La2Hf2O7(110)/Ti(0001) by r2SCAN+rVV10 (remark: an idealized interface; this method failed its lab check) → static (relaxed-ion) inverse interfacial capacitance -0.1 m²/F, extra SiO₂-equivalent thickness with electronic and lattice screening 0.0 Å
trigonal La2O3(0001)/Ni(111) by r2SCAN+rVV10 (remark: an idealized interface; this method failed its lab check) → static (relaxed-ion) inverse interfacial capacitance -0.9 m²/F, extra SiO₂-equivalent thickness with electronic and lattice screening -0.3 Å
HfSiO4(101)/Cu(100) by r2SCAN+rVV10 (remark: an idealized interface; this method failed its lab check) → static (relaxed-ion) inverse interfacial capacitance -0.3 m²/F, extra SiO₂-equivalent thickness with electronic and lattice screening -0.1 Å